First-principles data

crystal, symmetry, method, result
Au3RhCa4, R-3m, r²SCAN, unit cell volume (hexagonal axes) 540.2 Å³; number of atoms in the cell 24
ZnO, Cm, SevenNet-0 (machine-learned potential), cell volume 198.6 Å³; number of formula units Z 8
Co4RbKSe4, Cmmm, GGA-PBEsol, cell volume V 387.0 Å³; number of formula units Z 2; volume per atom 19.35 Å³
Sn6Au3Pd, P3m1, r²SCAN, unit-cell volume 236.2 Å³; number of atoms in the cell 10
RuRbKSe2Cl4, I-4m2, r2SCAN+D3(BJ), unit cell volume 462.4 Å³; number of atoms in the cell 18
Sn4PtIrCaSr, Amm2, HISS, unit cell volume (16 atoms) 370.9 Å³; volume per atom 23.18 Å³
Ti5AlC3H, P3m1, r2SCAN+rVV10, cell volume V (Z = 1) 116.3 Å³
Ga3AgCa3Ge2, P-62m, r²SCAN, cell volume V 188.9 Å³; number of atoms in the cell 9